Computed values

| compound | symmetry | theory | net moment with spins free to turn [μB per formula unit] |
|---|---|---|---|
| rhombohedral Cu₃MgGeTc₃O₁₂ | R3, rhombohedral | r2SCAN+U, by a search for non-collinear orders | 1.14 |